Mo3 Ru2 W3 in P-4m2 / r2SCAN+SOC / mean atomic volume: 15.3 Å^3/atom
Rb2Ce2Se5 in Cmce / r2SCAN+rVV10 / mean atomic volume: 29.5 Å^3/atom
PbGe7 in R3 / r²SCAN / mean atomic volume: 23.0 Å^3/atom
B4 Er1 Re1 in Pbam / r²SCAN / mean atomic volume: 10.2 Å^3/atom